Calculated properties

| Compound | Symmetry | Functional | Remark | Site magnetic moment (max.) [Bohr magnetons] | Magnetisation μ0M [T] | Energy advantage of parallel spin alignment over the best alternative arrangement [meV per magnetic atom] |
|---|---|---|---|---|---|---|
| FeGd₃O₆ | Cmc2₁, No. 36 | r²SCAN | the magnetic order is undecided | 6.87 | 0.76 | -15 |